Simulation summary

We ran r²SCAN on CdP2 [Pna21, #33] (+2.4% (001) biaxial strain, out-of-plane dimension fixed) and found that its min. optical phonon freq. at Γ (imag. as negative) is 57.67 cm⁻¹. We ran MACE-MPA-0 (machine-learned potential) on Cd2O6SbY [R3, #146] (applied [0001]–[11-20] shear of +0.75%) and found that its min. optical phonon freq. at Γ (imag. as negative) is 80.27 cm⁻¹.